DFT results

Ge (111)/Yb₃Ge₅ interface
functional: r2SCAN with HSE06 band edges
Schottky barrier height for electrons: 0.283 eV
Schottky barrier height for holes: 0.369 eV

a-Mg₀.₈Al₀.₂O₁.₁/SiGe₃ gate stack
functional: r2SCAN with hybrid band edges
remark: a learned potential made the glass; this method failed its lab check
conduction band offset ΔE_c (positive if lower in SiGe₃): 1.978 eV
valence band offset ΔE_v (positive if lower in Mg₀.₈Al₀.₂O₁.₁): 3.273 eV

Ir (111)/monolayer GaTe contact
functional: r2SCAN+rVV10 with HSE06 band edges
remark: this method failed a lab check: a barrier's change between two contacts, against spectra
Schottky barrier height for electrons: 0.818 eV
Schottky barrier height for holes: 1.30 eV

tetragonal Y₂BiO₂ (101)/trigonal Tm₂O₂S (011̄1) stack
functional: r2SCAN+rVV10 with HSE06 band edges
remark: this method failed a lab check: a barrier's change between two metals on one substrate; 4f levels left out
Schottky barrier height for electrons: 0.685 eV
Schottky barrier height for holes: 3.45 eV

TiSe₂/monolayer PtTe₂ contact
functional: r2SCAN+rVV10 with HSE06 band edges
remark: this method failed a lab check: a barrier's change between two contacts, against spectra
Schottky barrier height for electrons: 0.977 eV
Schottky barrier height for holes: -0.326 eV

amorphous Sc0.8Si0.2O1.6 on GaN
functional: r2SCAN with hybrid band edges
remark: a learned potential made the glass; this method failed a lab check: barrier for electrons
conduction band offset ΔE_c (positive if lower in GaN): 2.27 eV

cubic MgPd (110)/rhombohedral Ba₂PCl (101̄4) stack
functional: r2SCAN+rVV10 with HSE06 band edges
remark: this method failed a lab check: a barrier's change between two metals on one substrate
Schottky barrier height for electrons: 0.56 eV
Schottky barrier height for holes: 1.25 eV

monoclinic Nb₂Se₃ (101̄)/orthorhombic GeAsSe (001) stack
functional: r2SCAN+rVV10 with HSE06 band edges
remark: this method failed a lab check: a barrier's change between two metals on one substrate
Schottky barrier height for electrons: 0.99 eV
Schottky barrier height for holes: 1.29 eV

ZnTe (110)/Pd₂Ga interface
functional: r2SCAN with HSE06 band edges
remark: this method failed its lab check
Schottky barrier height for electrons: 0.92 eV
Schottky barrier height for holes: 1.04 eV

AlGaAs₂ (001)/Sb interface
functional: r2SCAN with HSE06 band edges
remark: this method failed a lab check: a barrier's change between two contacts on one III–V crystal; this method failed a lab check: a barrier's change between two nitrides or other such compounds on Si or Ge
Schottky barrier height for electrons: 0.992 eV
Schottky barrier height for holes: 0.748 eV

Si (110)/ZrSi₂ interface, with interfacial Se
functional: r2SCAN with HSE06 band edges
remark: this method failed its lab check
Schottky barrier height for electrons: 0.48 eV
Schottky barrier height for holes: 0.64 eV

tetragonal TiH₂ (101)/cubic BaO (100) stack
functional: r2SCAN+rVV10 with HSE06 band edges
remark: this method failed a lab check: a barrier's change between two metals on one substrate
Schottky barrier height for electrons: 0.14 eV
Schottky barrier height for holes: 3.08 eV

fcc Au (110)/hexagonal BeO (101̄0) stack
functional: r2SCAN+rVV10 with HSE06 band edges
remark: this method failed a lab check: a barrier's change between two metals on one substrate
Schottky barrier height for electrons: 5.49 eV
Schottky barrier height for holes: 4.11 eV

hexagonal Ti₂AlC (0001)/6H SiC (0001)B stack
functional: r2SCAN+rVV10 with HSE06 band edges
remark: this method failed a lab check: a barrier's change between two metals on one substrate
Schottky barrier height for electrons: 0.57 eV
Schottky barrier height for holes: 2.34 eV

P-6m2 TaN(10-10) on P-62m SrAs(10-10)
functional: r2SCAN+rVV10 with HSE06 band edges
remark: this method failed a lab check: a barrier's change between two metals on one substrate
Schottky barrier height for electrons: 0.09 eV
Schottky barrier height for holes: 0.48 eV

H-terminated diamond (111)/Mo₃Ga interface
functional: r2SCAN with HSE06 band edges
remark: this method failed its lab check
Schottky barrier height for electrons: 4.74 eV
Schottky barrier height for holes: 0.56 eV

Pmmn Cu3Al(021) on P-3m1 MgI2(0001)
functional: r2SCAN+rVV10 with HSE06 band edges
remark: this method failed a lab check: a barrier's change between two metals on one substrate
Schottky barrier height for electrons: 1.67 eV
Schottky barrier height for holes: 2.47 eV

a-Sc₀.₉Ta₀.₁O₁.₆/GaN gate stack
functional: r2SCAN with hybrid band edges
remark: a learned potential made the glass; this method failed a lab check: barrier for electrons
conduction band offset ΔE_c (positive if lower in GaN): 1.704 eV

hexagonal Nb₄AlC₃ (0001)/tetragonal InGaP₂ (112) [zincblende (110)] stack
functional: r2SCAN+rVV10 with HSE06 band edges
remark: this method failed a lab check: a barrier's change between two metals on one substrate
Schottky barrier height for electrons: 0.65 eV
Schottky barrier height for holes: 1.13 eV

3C-SiC (001)/ZrFe₂ interface
functional: r2SCAN with HSE06 band edges
remark: this method failed its lab check
Schottky barrier height for electrons: 0.54 eV
Schottky barrier height for holes: 1.68 eV

6H-SiC (0001̄)/NbB₂ interface
functional: r2SCAN with HSE06 band edges
remark: this method failed its lab check
Schottky barrier height for electrons: 0.40 eV
Schottky barrier height for holes: 2.51 eV

InAs (001)/ErBi interface
functional: r2SCAN with HSE06 band edges
remark: this method failed its lab check; 4f levels left out
Schottky barrier height for electrons: -0.56 eV
Schottky barrier height for holes: 0.81 eV

CdSe (0001̄)/TaIr interface
functional: r2SCAN with HSE06 band edges
remark: this method failed its lab check
Schottky barrier height for electrons: 0.02 eV
Schottky barrier height for holes: 1.39 eV

CdTe (001)/W₂B interface
functional: r2SCAN with HSE06 band edges
remark: this method failed its lab check
Schottky barrier height for electrons: 0.25 eV
Schottky barrier height for holes: 0.99 eV